First-principles data

## hexagonal CW in P-6m2, -2.4% [0001] uniaxial strain
PBEsol results
mean transverse strain: 0.482 %